Calculations on Ti5VN3 (No. 65) with r2SCAN yield an electric field gradient V_zz at V of 2.56 ×10²¹ V/m², an asymmetry parameter of the electric field gradient at V of 0.32, a V NQCC (absolute value) of 3.22 MHz and a highest pure quadrupole resonance frequency of vanadium of 0.683 MHz.
Calculations on BaNi3V2O8(OH)2 (R-3m) with r²SCAN+U yield an electric field gradient V_zz at H of 3.20 ×10²¹ V/m², an asymmetry parameter of the electric field gradient at H of 0.00, a H NQCC (absolute value) of 0.221 MHz and a highest pure quadrupole resonance frequency of hydrogen of 0.166 MHz.
Calculations on Y2Ni3RhAs4 (No. 115) with r2SCAN yield an electric field gradient V_zz at Y of 0.86 ×10²¹ V/m², an asymmetry parameter of the electric field gradient at Y of 0.87, an electric field gradient V_zz at Rh of -1.73 ×10²¹ V/m² and an asymmetry parameter of the electric field gradient at Rh of 0.00.
Calculations on Cs2Ag2ZrS4 (C222) with r²SCAN+rVV10 yield an electric field gradient V_zz at Cs of -3.45 ×10²¹ V/m², an asymmetry parameter of the electric field gradient at Cs of 0.65, a Cs NQCC (absolute value) of 0.286 MHz, a highest pure quadrupole resonance frequency of cesium of 0.059 MHz, an electric field gradient V_zz at Zr of 0.36 ×10²¹ V/m² and an asymmetry parameter of the electric field gradient at Zr of 0.50.
Calculations on Ca2P2S6 (No. 12) with r²SCAN+rVV10 yield an electric field gradient V_zz at Ca of -0.25 ×10²¹ V/m², an asymmetry parameter of the electric field gradient at Ca of 0.90, a Ca NQCC (absolute value) of 0.243 MHz, a highest pure quadrupole resonance frequency of calcium of 0.048 MHz, an electric field gradient V_zz at P of -0.48 ×10²¹ V/m² and an asymmetry parameter of the electric field gradient at P of 0.03.
With r²SCAN+rVV10, we obtain for ScInCl4 (No. 60) an electric field gradient V_zz at Sc of 0.75 ×10²¹ V/m², an asymmetry parameter of the electric field gradient at Sc of 0.12, a Sc NQCC (absolute value) of 3.98 MHz, a highest pure quadrupole resonance frequency of scandium of 0.851 MHz, an electric field gradient V_zz at In of 3.60 ×10²¹ V/m² and an asymmetry parameter of the electric field gradient at In of 0.72.
With r2SCAN, we obtain for Pu2PON (No. 156) an electric field gradient V_zz at P of -0.03 ×10²¹ V/m², an electric field gradient V_zz at O of -0.72 ×10²¹ V/m², an asymmetry parameter of the electric field gradient at O of 0.00, an O NQCC (absolute value) of 0.447 MHz, a highest pure quadrupole resonance frequency of oxygen of 0.134 MHz and an electric field gradient V_zz at N of -0.02 ×10²¹ V/m².
With r2SCAN, we obtain for YCo2CP (No. 63) an electric field gradient V_zz at C of -2.38 ×10²¹ V/m², an asymmetry parameter of the electric field gradient at C of 0.68, an electric field gradient V_zz at P of -0.39 ×10²¹ V/m² and an asymmetry parameter of the electric field gradient at P of 0.58.